Calculations on positive charge carriers (holes) in ClLuMoO₄ in #2 with r²SCAN+SOC yield a Seebeck coefficient at 300 K (doping 1e+18 per cm³) of 715 μV/K, a Seebeck coefficient at 300 K (doping 1e+19 per cm³) of 516 μV/K, a Seebeck coefficient at 300 K (doping 1e+20 per cm³) of 318 μV/K and a Seebeck coefficient at 300 K (doping 1e+21 per cm³) of 115 μV/K.
Calculations on conduction electrons in CdC₂H₃PO₃·H₂O in #31 with HSE06+SOC yield a Seebeck coefficient at 300 K (doping 1e+18 per cm³) of -495 μV/K, a Seebeck coefficient at 300 K (doping 1e+19 per cm³) of -301 μV/K, a Seebeck coefficient at 300 K (doping 1e+20 per cm³) of -141 μV/K and a Seebeck coefficient at 300 K (doping 1e+21 per cm³) of -69 μV/K.
Calculations on positive charge carriers (holes) in In₄O₉Sc₂ in #165 with HSE06+SOC yield a Seebeck coefficient at 300 K (doping 1e+18 per cm³) of 631 μV/K, a Seebeck coefficient at 300 K (doping 1e+19 per cm³) of 434 μV/K, a Seebeck coefficient at 300 K (doping 1e+20 per cm³) of 246 μV/K and a Seebeck coefficient at 300 K (doping 1e+21 per cm³) of 113 μV/K.
With r²SCAN+SOC, we obtain for positive charge carriers (holes) in O₂Si in #148 (remark: The holes are so heavy that they may hop rather than move in bands, which the calculation assumes) a Seebeck coefficient at 300 K (doping 1e+18 per cm³) of 756 μV/K, a Seebeck coefficient at 300 K (doping 1e+19 per cm³) of 558 μV/K, a Seebeck coefficient at 300 K (doping 1e+20 per cm³) of 360 μV/K and a Seebeck coefficient at 300 K (doping 1e+21 per cm³) of 159 μV/K.
With HSE06+SOC, we obtain for positive charge carriers (holes) in CuAu-I AlAs₂Ga a Seebeck coefficient at 300 K (doping 1e+18 per cm³) of 464 μV/K, a Seebeck coefficient at 300 K (doping 1e+19 per cm³) of 272 μV/K, a Seebeck coefficient at 300 K (doping 1e+20 per cm³) of 115 μV/K and a Seebeck coefficient at 300 K (doping 1e+21 per cm³) of 42 μV/K.
Calculations on electrons in CaS2O7 in P-1 with r²SCAN+SOC yield a Seebeck coefficient at 300 K (doping 1e+18 per cm³) of -442 μV/K, a Seebeck coefficient at 300 K (doping 1e+19 per cm³) of -249 μV/K and a Seebeck coefficient at 300 K (doping 1e+20 per cm³) of -89 μV/K.
With HSE06+SOC, we obtain for electrons in TiIrZnAl in F-43m a Seebeck coefficient at 300 K (doping 1e+18 per cm³) of -633 μV/K, a Seebeck coefficient at 300 K (doping 1e+19 per cm³) of -435 μV/K, a Seebeck coefficient at 300 K (doping 1e+20 per cm³) of -242 μV/K and a Seebeck coefficient at 300 K (doping 1e+21 per cm³) of -90 μV/K.
With r²SCAN+SOC, we obtain for conduction electrons in S₃SbTl₃ in #160 a Seebeck coefficient at 300 K (doping 1e+18 per cm³) of -475 μV/K, a Seebeck coefficient at 300 K (doping 1e+19 per cm³) of -280 μV/K, a Seebeck coefficient at 300 K (doping 1e+20 per cm³) of -115 μV/K and a Seebeck coefficient at 300 K (doping 1e+21 per cm³) of -36 μV/K.